Formula  Space group  Theory  Volume of the unit cell [Å³]  Number of formula units Z
TiCu2Al intermetallic  No. 99  DFT-PBEsol  53.67  1